First-principles data

amorphous aluminum silicon zirconium boron oxynitride (Al0.43Si0.38Zr0.1B0.09O1.353N0.258) by r2SCAN+rVV10 (remark: a learned potential made the glass) → vibrational entropy (300 K) 1.62 k_B per atom, zero-point energy (ZPE) 98.3 meV atom⁻¹
trigonal RaSr2MgSi2O8 (P-3m1) by r2SCAN, quasi-harmonic to first order, at constant pressure, with the electrons' part, if any → C_p(300 K) from r2SCAN 263 J/(mol K)
ZrFe2Sn (Fm-3m), on the lattice of ZrRu2Sn by PBEsol+DMFT → γ_el 4.408 mJ/(mol K²)
tetragonal LaRuPdSi2 (I-4m2) by r2SCAN → distance to the convex hull 44 meV atom⁻¹, atomisation energy per atom 5.64 eV per atom, density of states at the Fermi level 0.51 per eV per atom, γ_band 5.95 mJ/(mol K²), calculated density 7.48 g/cm3
rhombohedral Ba2Pt5Au12 (R-3m) by r2SCAN → distance to the convex hull 59 meV atom⁻¹, atomisation energy per atom 4.17 eV per atom, density of states at the Fermi level 0.42 per eV per atom, γ_band 18.6 mJ/(mol K²), calculated density 16.14 g/cm3, spin-orbit-corrected formation energy per atom -0.292 eV per atom
tetragonal Nb3Te2 (I4/mmm) by r2SCAN+rVV10, harmonic, at constant volume → harmonic heat capacity C_V at 298 K (r2SCAN) 119.0 J/(mol K)
ZrCo2Ni4 (I4/mmm), (101) surface, 7.3 Å film by PBEsol+DMFT → γ_el 70.70 mJ/(mol K²)
orthorhombic MoRu6Al5 (Immm) by r2SCAN → distance to the convex hull 0.0 meV atom⁻¹, atomisation energy per atom 5.78 eV per atom, density of states at the Fermi level 0.38 per eV per atom, γ_band 10.9 mJ/(mol K²), calculated density 8.57 g/cm3